| Crystal | Space group | Method | Result |
|---|---|---|---|
| SbSe$_2$ | Pa$\bar{3}$, cubic | rev-vdW-DF2 | unit cell volume (Z = 4) 324.1 Å³ |
| AuAsO$_3$ | C2/m, monoclinic | DFT-r2SCAN | unit cell volume (20 atoms) 256.2 Å³ |